First-principles data

HSE06+D3 run on monoclinic Ga3 In1 S1 Se3 (space group Pm, #6), ultrathin sheet, 2 layers (remark: doubtful) finished: surface ionization energy = 6.01 eV
DFT-r2SCAN run on ScRh deposited on 4H-SiC(0001) finished: interface energy = 1.62 J/m²
DFT-r2SCAN run on monoclinic Ga1 P2 Sc6 Se3 (space group C2/m, #12) finished: elastic constant (C44) = 80.1 GPa, elastic constant (C55) = 51.8 GPa, elastic constant (C66) = 45.1 GPa, elastic constant (C15) = 13.9 GPa, elastic constant (C25) = -8.6 GPa, elastic constant (C35) = -6.9 GPa
DFT-PBEsol run on tetragonal Cu8 Rh1 (space group I4/mmm, #139) finished: net magnetic moment = 0.00 μB/atom
r2SCAN+rVV10 run on Sr6Br5Cl7 (space group Amm2) finished: formation energy = -2.65 eV/atom
r2SCAN with spin–orbit coupling run on monoclinic K3 Li1 Ni1 O4 (space group C2/c, #15) finished: spin magnetisation = 0.17 T
r2SCAN+rVV10 run on Cu₃TaTe₄(110)/RbTmO₂(0001) junction finished: work of separation = 0.29 J/m², shortest distance across = 3.29 Å, interface dipole = 2.04 eV
DFT-r2SCAN run on orthorhombic In4 Pt1 Yb1 (space group Cmcm, #63) finished: states at Fermi level with spin-orbit coupling = 0.83 per eV per atom
DFT-r2SCAN run on low-temperature 2H-BaMnO₃, temperature: 300 finished: share of the heat-carrying phonons' scattering that is by four-phonon collisions at 300 K by the Boltzmann equation in r2SCAN = 15.3 %, free path beyond which half of the heat is carried at 300 K by the Boltzmann equation in r2SCAN = 22.9 nm
DFT-r2SCAN run on orthorhombic Bi1 Mg5 (space group Pmmn, #59) finished: shear modulus = 16.1 GPa, Young's modulus = 42.7 GPa, Poisson ratio = 0.33, density = 3.85 g/cm³, hydrostatic bulk modulus = 41.1 GPa, universal anisotropy index = 0.49
r2SCAN with HSE06 band edges run on monoclinic B2 Cu2 S3 Se1 (space group C2, #5), S-on-B antisite defect, in the growth that favours it most (remark: further charges may be stable) finished: formation energy with Fermi level at valence band top (charge -1) = 5.12 eV, formation energy with Fermi level at valence band top (charge -2) = 6.89 eV, formation energy with Fermi level at valence band top (charge -3) = 9.15 eV
DFT-r2SCAN run on Bi2Te3-type In₂Te₃, Te 3d core level, reference: NiTe2, in space group 164 finished: binding energy from the Fermi level = 571.84 eV, binding energy shift = -0.78 eV, initial state part of the shift = -1.09 eV, screening part of the shift = 0.31 eV
DFT-r2SCAN run on monoclinic Au3 Fr1 Se2 (space group C2/m, #12) finished: volume = 32.3 Å³/atom
DFT-r2SCAN run on MgZn7O8 (space group Cm) finished: powder d = 7.31 pm/V, largest d with pump and harmonic polarised alike = 15.3 pm/V, Miller ratio = 0.256 pm/V
a learned potential run on amorphous Si85Ti10Sc5 oxide finished: density = 2.278 g/cm³, number density = 65.291 atoms/nm³, mean coordination of the cations = 4.073
DFT-r2SCAN run on cubic Au2 Cd1 Y1 (space group Fm-3m, #225) finished: colour CIELAB (L*) = 87, colour CIELAB (a*) = -2, colour CIELAB (b*) = 24, colour CIELAB (C*) = 24
revPBE+D3 run on RbPSe6 (space group Pca21) finished: formation energy = -0.32 eV/atom
DFT-r2SCAN run on cubic C1 Hf1 Ru3 (space group Pm-3m, #221) finished: nearest neighbours (Ru–C) = 2.03 Å, nearest neighbours (Hf–Ru) = 2.87 Å
r2SCAN+U run on UAmO4 (space group R-3m) finished: site moments (U) = 0.99 μB, site moments (Am) = 5.43 μB
r2SCAN with spin–orbit coupling run on tetragonal Al1 Cu1 Se4 Sn1 (space group I-4, #82) (remark: The undoped crystal's own electrons and holes change the coefficient by 10 μV/K or more up to 10¹⁸ per cm³ at 900 K, and the second set's often at heavier doping and lower temperature too. Those values hang on the gap, and on giving electrons and holes the same relaxation time. r2SCAN usually makes a gap too narrow. HSE06 gives these bands a gap of 1.52 eV) finished: undoped Seebeck coefficient (600 K) = -501 μV/K, undoped Seebeck coefficient (900 K) = -332 μV/K
r2SCAN+rVV10 run on TaSe2 (space group R-3m) finished: wavelength (dip in reflectance) = 410 nm, reflectance (dip in reflectance) = 20 %
r2SCAN+U run on monoclinic Ag2 Cr1 F7 (space group C2/c, #15) finished: mean electron effective mass = 7.40 m_e
DFT-r2SCAN run on tetragonal Mg1 Mn2 Pd5 (space group I4/mmm, #139) finished: plasma frequency = 3.53 eV, rms Fermi velocity = 5.26 ×10⁵ m/s, resistivity times mean free path = 24.1 ×10⁻¹⁶ Ω m², lowest plasma frequency = 3.50 eV, highest plasma frequency = 3.60 eV, resistivity times mean free path along best axis = 23.9 ×10⁻¹⁶ Ω m²
DFT-r2SCAN run on Ti2Pt2In (space group P42/mnm) finished: permittivity at 633 nm (ε1) = -3.1, permittivity at 633 nm (ε2) = 27